Formula  Space group  Method  Result
B7O2N5F2  P2_1/m  r2SCAN+rVV10  volume of the conventional unit cell (Z = 2) 313.3 Å³
Fr2WBr6  Fm-3m  r2SCAN  unit cell volume 1302 Å³; number of formula units Z 4